According to r2SCAN meta-GGA, ordered Sr$_{0.5}$Ca$_{0.5}$Rh$_{2}$Sn$_{2}$ in Cmmm (+1.5% strain applied along the [001] axis) has a softest optical mode frequency at q = 0 (negative if unstable) of 55.35 cm^-1.

At the optB88-vdW level, tin telluride (SnTe) in R-3m (+1.5% (0001) biaxial strain) (remark: doubtful: differences from other cells or methods may come from unequal k-meshes, smearings or other settings) shows a softest optical mode frequency at q = 0 (negative if unstable) of 39.32 cm^-1.